First-principles data

When P3221 SiO2(10-10) on P4/mmm TiAl(101) is calculated with r2SCAN+rVV10 (remark: this method missed its lab check), the static permittivity of the film along the normal is 4.60.
We ran r2SCAN+rVV10 on fcc Ni(111) covered by rhombohedral Al2O3(0001) (remark: this method missed its lab check) and found that its static permittivity of the film along the normal is 11.3.